Calculated properties

r2SCAN+U gives Cr$_{2}$Ga$_{2}$Bi$_{2}$O$_{9}$ [Pbam, No. 55] a shear modulus G of 57.0 GPa, a Young's modulus of elasticity of 145 GPa, a negative ratio of transverse to axial strain of 0.27, a D$_{calc}$ of 6.83 g/cm3, an inverse volume compressibility of 105 GPa and a universal elastic anisotropy index of 0.51. r²SCAN gives the amorphous Al$_{0.6}$Si$_{0.4}$O$_{1.7}$/silicon interface (remark: a learned potential made the glass; this method failed its lab check) an insulator density of 2.423 g/cm3 and an optical dielectric constant of the insulator of 2.313. r2SCAN+U predicts that Mo$_{4}$Fe$_{4}$MnMg$_{3}$O$_{16}$ [P2, No. 3] has a formation enthalpy of -2.1 eV/atom. r2SCAN+rVV10 predicts that indium monoselenide (0001) [P6$_{3}$/mmc] covered by TaNi$_{3}$ (010) (remark: this method failed a lab check: work of separation) has a work of separation per unit area of 1.40 J/m².